Computed values

Calculations on NaAgV2O4F4 (P2/c) with r²SCAN yield an elastic stiffness constant C11 of 87.2 GPa, an elastic stiffness constant C12 of 44.6 GPa, an elastic stiffness constant C13 of 51.3 GPa, an elastic stiffness constant C22 of 70.9 GPa, an elastic stiffness constant C23 of 42.0 GPa and an elastic stiffness constant C33 of 135 GPa.

With r²SCAN, we obtain for Sr3SiO5 (I4/mcm) an elastic stiffness constant C11 of 150 GPa, an elastic stiffness constant C12 of 49.7 GPa, an elastic stiffness constant C13 of 73.4 GPa, an elastic stiffness constant C33 of 174 GPa, an elastic stiffness constant C44 of 71.2 GPa and an elastic stiffness constant C66 of 55.4 GPa.

Calculations on Sr2AsH (P21/c) with r2SCAN+rVV10 yield an elastic stiffness constant C46 of -2.4 GPa.

Calculations on K2Ca4Si8O21 (P-1) with r²SCAN yield an elastic stiffness constant C44 of 37.7 GPa, an elastic stiffness constant C55 of 44.5 GPa, an elastic stiffness constant C66 of 41.8 GPa, an elastic stiffness constant C14 of -4.3 GPa, an elastic stiffness constant C15 of -4.0 GPa and an elastic stiffness constant C16 of -6.6 GPa.

With r²SCAN, we obtain for Ag8In3 (C2/m) an elastic stiffness constant C44 of 38.8 GPa, an elastic stiffness constant C55 of 20.0 GPa, an elastic stiffness constant C66 of 39.8 GPa, an elastic stiffness constant C15 of -16.6 GPa, an elastic stiffness constant C25 of 1.6 GPa and an elastic stiffness constant C35 of 14.8 GPa.

Calculations on Y2Ru2Zn3 (C2/m) with r²SCAN yield an elastic stiffness constant C44 of 37.2 GPa, an elastic stiffness constant C55 of 40.5 GPa, an elastic stiffness constant C66 of 24.7 GPa, an elastic stiffness constant C15 of -6.8 GPa, an elastic stiffness constant C25 of 13.6 GPa and an elastic stiffness constant C35 of -2.8 GPa.

With r2SCAN+rVV10, we obtain for SrYAgTe2S (Cmcm) an elastic stiffness constant C11 of 89.9 GPa, an elastic stiffness constant C12 of 30.8 GPa, an elastic stiffness constant C13 of 29.2 GPa, an elastic stiffness constant C22 of 79.3 GPa, an elastic stiffness constant C23 of 30.2 GPa and an elastic stiffness constant C33 of 96.6 GPa.

Calculations on cubic magnesium peroxide with r²SCAN yield an elastic stiffness constant C11 of 268 GPa, an elastic stiffness constant C12 of 79.7 GPa and an elastic stiffness constant C44 of 93.3 GPa.

With r2SCAN+U, we obtain for Ag3Mn(PO4)2 (P-1) an elastic stiffness constant C24 of 5.0 GPa, an elastic stiffness constant C25 of 4.3 GPa, an elastic stiffness constant C26 of 4.6 GPa, an elastic stiffness constant C34 of 4.5 GPa, an elastic stiffness constant C35 of 4.9 GPa and an elastic stiffness constant C36 of 10.4 GPa.

Calculations on C3H19NNa2O12P2 (P-1) with r2SCAN+rVV10 yield an elastic stiffness constant C44 of 17.3 GPa, an elastic stiffness constant C55 of 12.1 GPa, an elastic stiffness constant C66 of 16.6 GPa, an elastic stiffness constant C14 of 0.8 GPa, an elastic stiffness constant C15 of 0.1 GPa and an elastic stiffness constant C16 of 0.0 GPa.

Calculations on Cu2IrO5 (C2/c) with r²SCAN yield an elastic stiffness constant C11 of 216 GPa, an elastic stiffness constant C12 of 115 GPa, an elastic stiffness constant C13 of 128 GPa, an elastic stiffness constant C22 of 214 GPa, an elastic stiffness constant C23 of 116 GPa and an elastic stiffness constant C33 of 324 GPa.

Calculations on Y11Nb3O24 (P1) with r²SCAN yield an elastic stiffness constant C45 of 10.8 GPa, an elastic stiffness constant C46 of 5.5 GPa and an elastic stiffness constant C56 of 5.3 GPa.

With r2SCAN+rVV10, we obtain for BaCuAs (P-6m2) an elastic stiffness constant C11 of 125 GPa, an elastic stiffness constant C12 of 37.7 GPa, an elastic stiffness constant C13 of 27.1 GPa, an elastic stiffness constant C33 of 108 GPa and an elastic stiffness constant C44 of 32.9 GPa.

Calculations on Bi2InNbO7 (Imma) with r²SCAN yield an elastic stiffness constant C11 of 227 GPa, an elastic stiffness constant C12 of 120 GPa, an elastic stiffness constant C13 of 96.4 GPa, an elastic stiffness constant C22 of 317 GPa, an elastic stiffness constant C23 of 117 GPa and an elastic stiffness constant C33 of 249 GPa.

Calculations on SrHg2O2Cl2 (P21/c) with r²SCAN yield an elastic stiffness constant C44 of 19.9 GPa, an elastic stiffness constant C55 of 20.0 GPa, an elastic stiffness constant C66 of 25.7 GPa, an elastic stiffness constant C15 of -2.0 GPa, an elastic stiffness constant C25 of -2.8 GPa and an elastic stiffness constant C35 of 0.8 GPa.

With r²SCAN, we obtain for K2(H6TeO6)(NO3)2·2H2O (P21/c) an elastic stiffness constant C11 of 28.9 GPa, an elastic stiffness constant C12 of 14.7 GPa, an elastic stiffness constant C13 of 18.1 GPa, an elastic stiffness constant C22 of 66.9 GPa, an elastic stiffness constant C23 of 17.1 GPa and an elastic stiffness constant C33 of 32.9 GPa.

Calculations on LaYCo2O6 (Pmc21) with r2SCAN+U yield an elastic stiffness constant C11 of 387 GPa, an elastic stiffness constant C12 of 138 GPa, an elastic stiffness constant C13 of 110 GPa, an elastic stiffness constant C22 of 343 GPa, an elastic stiffness constant C23 of 163 GPa and an elastic stiffness constant C33 of 296 GPa.

With r²SCAN, we obtain for NaYO2 (C2/c) an elastic stiffness constant C11 of 202 GPa, an elastic stiffness constant C12 of 74.2 GPa, an elastic stiffness constant C13 of 68.1 GPa, an elastic stiffness constant C22 of 238 GPa, an elastic stiffness constant C23 of 58.6 GPa and an elastic stiffness constant C33 of 124 GPa.

With r²SCAN, we obtain for La2Pd3Si (Pmm2) an elastic stiffness constant C44 of 12.7 GPa, an elastic stiffness constant C55 of 24.9 GPa and an elastic stiffness constant C66 of 24.2 GPa.

With r²SCAN, we obtain for Sr2MgIn3 (Cm) an elastic stiffness constant C11 of 72.8 GPa, an elastic stiffness constant C12 of 18.6 GPa, an elastic stiffness constant C13 of 17.4 GPa, an elastic stiffness constant C22 of 76.1 GPa, an elastic stiffness constant C23 of 26.6 GPa and an elastic stiffness constant C33 of 58.1 GPa.

With r²SCAN, we obtain for Sr2P2S6 (P21/c) an elastic stiffness constant C44 of 24.7 GPa, an elastic stiffness constant C55 of 21.9 GPa, an elastic stiffness constant C66 of 17.3 GPa, an elastic stiffness constant C15 of -2.1 GPa, an elastic stiffness constant C25 of -0.2 GPa and an elastic stiffness constant C35 of -0.8 GPa.

Calculations on Ba3Zn2Sn2 (C2/m) with r²SCAN yield an elastic stiffness constant C46 of -3.0 GPa.

Calculations on Ca2YTaO6 (Pc) with r²SCAN yield an elastic stiffness constant C11 of 219 GPa, an elastic stiffness constant C12 of 97.5 GPa, an elastic stiffness constant C13 of 71.4 GPa, an elastic stiffness constant C22 of 272 GPa, an elastic stiffness constant C23 of 87.1 GPa and an elastic stiffness constant C33 of 190 GPa.

Calculations on HfTiC (C2/m) with r²SCAN yield an elastic stiffness constant C46 of 9.9 GPa.

With r²SCAN, we obtain for CoRuAl2 (Fm-3m) an elastic stiffness constant C11 of 336 GPa, an elastic stiffness constant C12 of 108 GPa and an elastic stiffness constant C44 of 137 GPa.

With r2SCAN+rVV10, we obtain for Ta2Sb5S12 (C2/m) an elastic stiffness constant C11 of 60.6 GPa, an elastic stiffness constant C12 of 11.7 GPa, an elastic stiffness constant C13 of 20.8 GPa, an elastic stiffness constant C22 of 86.2 GPa, an elastic stiffness constant C23 of 16.8 GPa and an elastic stiffness constant C33 of 76.0 GPa.

Calculations on BaCuSiTe3 (Pc) with r2SCAN+rVV10 yield an elastic stiffness constant C44 of 20.6 GPa, an elastic stiffness constant C55 of 15.4 GPa, an elastic stiffness constant C66 of 15.0 GPa, an elastic stiffness constant C15 of -1.6 GPa, an elastic stiffness constant C25 of 1.4 GPa and an elastic stiffness constant C35 of -0.4 GPa.

Calculations on Ca2Pd2Ga3 (C2/m) with r²SCAN yield an elastic stiffness constant C44 of 60.9 GPa, an elastic stiffness constant C55 of 35.8 GPa, an elastic stiffness constant C66 of 23.9 GPa, an elastic stiffness constant C15 of -1.6 GPa, an elastic stiffness constant C25 of -1.8 GPa and an elastic stiffness constant C35 of 30.1 GPa.

With r²SCAN, we obtain for WPd2 (Immm) an elastic stiffness constant C44 of 159 GPa, an elastic stiffness constant C55 of 69.7 GPa and an elastic stiffness constant C66 of 146 GPa.

Calculations on BaSrZn2O2Se2 (P3m1) with r²SCAN yield an elastic stiffness constant C11 of 103 GPa, an elastic stiffness constant C12 of 49.1 GPa, an elastic stiffness constant C13 of 36.8 GPa, an elastic stiffness constant C33 of 83.9 GPa, an elastic stiffness constant C44 of 28.5 GPa and an elastic stiffness constant C14 of -2.8 GPa.

Calculations on Ba2Zn3Ga (Cm) with r²SCAN yield an elastic stiffness constant C11 of 48.8 GPa, an elastic stiffness constant C12 of 13.6 GPa, an elastic stiffness constant C13 of 23.7 GPa and an elastic stiffness constant C22 of 91.8 GPa.

With r²SCAN, we obtain for AgCrSnSe4 (Imma) an elastic stiffness constant C44 of 33.6 GPa, an elastic stiffness constant C55 of 32.2 GPa and an elastic stiffness constant C66 of 14.9 GPa.